Calculated properties

With HSE03, we obtain for the lithium copper sulfide LiCuS [P63/mmc, no. 194] a unit cell volume (6 atoms) of 89.31 Å³ and a volume per atom of 14.89 Å³.